DFT results

formula, space group, theory, result
Ba3Lu4O9, "R3, no. 146", PET-OMat-S (machine-learned potential), "unit cell volume (hexagonal axes, 48 atoms) 785.0 Å³"
La6Co2N, "C2/m, no. 12", r²SCAN+rVV10, unit-cell volume 518.4 Å³; number of atoms in the cell 18; volume per atom 28.80 Å³
fcc Nb, -, GGA-PBE, unit cell volume (4 atoms) 75.23 Å³
Ti4CN3, Pm-3m, r²SCAN, unit-cell volume 76.96 Å³; number of formula units Z 1
Ca3Au, Pnma, GGA-PBEsol, unit-cell volume (Z = 4) 503.4 Å³
SbAsN2O2, "P1, no. 1", optB86b-vdW, unit cell volume 102.7 Å³; number of atoms in the cell 6
Na2WOCl5, "I4mm, no. 107", HSEsol, unit cell volume (Z = 2) 452.4 Å³
Pb2MgGeSe4, Pmm2, r²SCAN, volume of the unit cell (Z = 1) 205.1 Å³
SnGe2Te3, Immm, r²SCAN+rVV10, cell volume V (Z = 2) 336.7 Å³; volume per atom 28.06 Å³
Ta2VMnCo2, "C2/m, no. 12", GGA-PBEsol, volume of the conventional unit cell (12 atoms) 154.8 Å³
Ag2CdGeS2Se2, "Fmm2, no. 42", GGA-PBEsol, unit-cell volume (32 atoms) 766.3 Å³
SrNiAuZn, "R3m, no. 160", HSE12, "unit cell volume (hexagonal axes, Z = 3) 262.4 Å³"
PbSiS2F2, "Pmn21, no. 31", rev-vdW-DF2, volume of the unit cell (12 atoms) 246.9 Å³
CsBiSTe, R3m, r²SCAN, unit cell volume (hexagonal axes) 429.4 Å³; number of formula units Z 3
La16As2O16Te3Se2, "C2/m, no. 12", r²SCAN+rVV10, volume of the unit cell 1705 Å³; number of atoms in the cell 78
monoclinic MnSb2S4, C2/m, r²SCAN, conventional cell volume 691.0 Å³; number of formula units Z 4; volume per atom 24.68 Å³